Calculated properties

With Boltzmann equation in r²SCAN, with Au's mass set to 63.5, we obtain for Cu9Be5AuSi5S20 [I-4] (temperature: 300, mass of: Au, mass: 63.5) a mean relative phonon linewidth at 300 K (BTE, r2SCAN, one element's mass changed) of 2.93 %, a four-phonon scattering fraction for heat-carrying modes at 300 K from the Boltzmann transport equation with r2SCAN and an altered atomic mass for one element of 15.3 % and a Λ50 at 300 K (phonon BTE, r2SCAN, mass of one element changed) of 47.8 nm. Calculations on Hf6PtC4 [#63] (temperature: 300, mass of: C, mass: 48.0) with Boltzmann equation in r²SCAN, with C's mass set to 48 yield a mean relative phonon linewidth at 300 K (BTE, r2SCAN, one element's mass changed) of 0.50 %, a coherence fraction κC/(κP + κC) at 300 K from r2SCAN BTE calculations with one element's mass modified of 2.00 %, a four-phonon scattering fraction for heat-carrying modes at 300 K from the Boltzmann transport equation with r2SCAN and an altered atomic mass for one element of 2.0 % and a Λ50 at 300 K (phonon BTE, r2SCAN, mass of one element changed) of 66.0 nm. Calculations on Hg4ZnSe5 [R3m] (temperature: 300, mass of: Hg, mass: 112.4) with Boltzmann equation in r²SCAN, with Hg's mass set to 112.4 yield a mean relative phonon linewidth at 300 K (BTE, r2SCAN, one element's mass changed) of 17.02 %.